When scheelite-type barium molybdate (I4_1/a, no. 88) ([100] axis strained uniaxially by +0.8%) is calculated with r²SCAN, the lowest q = 0 optical phonon frequency ν_opt (minus sign if imaginary) is 77.43 1/cm, the ε∞ (isotropic average) is 3.373 and the static refractive index n(0) averaged over directions is 1.837. When W3B2 (Immm, no. 71) is calculated with GGA-PBEsol, the net magnetization is 0.00 Bohr magnetons per atom. We ran r2SCAN+rVV10 on Cu2SiTe3 (Imm2, no. 44) and found that its shear elastic modulus is 28 GPa and its modulus of elasticity in tension is 72 GPa. We ran HSE06 + SOC on GaSb/InAsSb (Sb content 6.25%), (110) orientation, at the in-plane lattice constant of GaSb and found that its CBO (InAs0.9375Sb0.0625 − GaSb) is -0.909 eV, its VBO (GaSb − InAs0.9375Sb0.0625) is 0.525 eV, its calculated energy gap of GaSb is 0.593 eV and its calculated energy gap of InAs0.9375Sb0.0625 is 0.209 eV.